First-principles data

| Crystal | Symmetry | Theory | Remark | Undoped Seebeck coefficient (300 K) [μV/K] | Undoped Seebeck coefficient (600 K) [μV/K] | Undoped Seebeck coefficient (900 K) [μV/K] |
|---|---|---|---|---|---|---|
| Ag2HgSiSe2S2 | Fmm2 | r2SCAN+SOC | The undoped crystal's own electrons and holes change the coefficient by 10 μV/K or more up to 10¹⁸ per cm³ at 600 K and up to 10¹⁹ at 900 K, and the second set's often at heavier doping and lower temperature too. Those values, of which some even have their sign reversed, hang on the gap, and on giving electrons and holes the same relaxation time. r2SCAN usually makes a gap too narrow. HSE06 gives these bands a gap of 1.08 eV | -515 | -266 | -191 |